crystal & space group & theory & calculated E_gap [eV] \\
\hline
Ce3Au3Bi4 & I-43d & HSE06 & 0.83 \\
YZnIn & C2/m & SOGGA & 0.00 \\